Calculated properties

With PBEsol, we obtain for AlLu₄SiNO₈ [P2₁/c] a me* of 0.40 m₀.